Simulation summary

Within r²SCAN + spin-orbit coupling, holes in Ruddlesden-Popper Rb3Cd2Cl7 is found to have a thermoelectric power (TEP) at 300 K with doping of 1e+18 per cubic centimetre of 732 uV/K, a thermoelectric power (TEP) at 300 K with doping of 1e+19 per cubic centimetre of 534 uV/K, a thermoelectric power (TEP) at 300 K with doping of 1e+20 per cubic centimetre of 334 uV/K and a thermoelectric power (TEP) at 300 K with doping of 1e+21 per cubic centimetre of 125 uV/K.
Electrons in ScI3 in R-3, no. 148 was studied in HSE06 + spin-orbit coupling, where its thermoelectric power (TEP) at 300 K with doping of 1e+18 per cubic centimetre equals -727 uV/K, its thermoelectric power (TEP) at 300 K with doping of 1e+19 per cubic centimetre equals -528 uV/K, its thermoelectric power (TEP) at 300 K with doping of 1e+20 per cubic centimetre equals -331 uV/K and its thermoelectric power (TEP) at 300 K with doping of 1e+21 per cubic centimetre equals -141 uV/K.
Within r²SCAN + spin-orbit coupling, electrons in Na3AgO2 in Ibam, no. 72 is found to have a thermoelectric power (TEP) at 300 K with doping of 1e+18 per cubic centimetre of -447 uV/K, a thermoelectric power (TEP) at 300 K with doping of 1e+19 per cubic centimetre of -253 uV/K, a thermoelectric power (TEP) at 300 K with doping of 1e+20 per cubic centimetre of -91 uV/K and a thermoelectric power (TEP) at 300 K with doping of 1e+21 per cubic centimetre of -22 uV/K.
Electrons in Al2S3 in I41/amd was studied in r²SCAN + spin-orbit coupling, where its thermoelectric power (TEP) at 300 K with doping of 1e+18 per cubic centimetre equals -396 uV/K, its thermoelectric power (TEP) at 300 K with doping of 1e+19 per cubic centimetre equals -213 uV/K, its thermoelectric power (TEP) at 300 K with doping of 1e+20 per cubic centimetre equals -98 uV/K and its thermoelectric power (TEP) at 300 K with doping of 1e+21 per cubic centimetre equals -26 uV/K.